Calculated properties

Mg2MnReN4 (space group I-42m) was studied in r2SCAN, where its energy above hull equals 71 meV/atom, its cohesive energy equals 4.80 eV/atom, its states at Fermi level equals 0.25 per eV per atom, its unenhanced Sommerfeld coefficient equals 4.64 mJ/(mol K²), its density equals 5.67 g/cm³ and its formation energy with spin-orbit coupling equals -0.622 eV/atom. Within r2SCAN, Rh₂NbMg₂ (space group Cmmm, no. 65) is found to have an energy above hull of 95 meV/atom, a cohesive energy of 4.56 eV/atom, a states at Fermi level of 0.59 per eV per atom, an unenhanced Sommerfeld coefficient of 6.90 mJ/(mol K²) and a density of 6.58 g/cm³. Ga₃Mo₂Hf₄C₃ (space group C2/c, no. 15) was studied in r2SCAN, where its energy above hull equals 50 meV/atom, its cohesive energy equals 6.34 eV/atom, its states at Fermi level equals 0.27 per eV per atom, its unenhanced Sommerfeld coefficient equals 7.8 mJ/(mol K²), its density equals 10.71 g/cm³ and its formation energy with spin-orbit coupling equals -0.674 eV/atom. GaPtLa (space group P6̄m2, no. 187) was studied in r2SCAN, where its energy above hull equals 26 meV/atom, its cohesive energy equals 5.25 eV/atom, its states at Fermi level equals 0.59 per eV per atom, its unenhanced Sommerfeld coefficient equals 4.17 mJ/(mol K²), its density equals 9.78 g/cm³ and its formation energy with spin-orbit coupling equals -1.084 eV/atom.